compound	symmetry	functional	bulk modulus [GPa]
Al₅Co₃PtIr	#99	MACE-MPA-0 (machine-learned potential)	205
VCrMnS₄	#8	r2SCAN meta-GGA	76